First-principles data

[r2SCAN+U] Ca2 Mn2 O5 (#55): net moment m per formula unit = 0.00 μ_B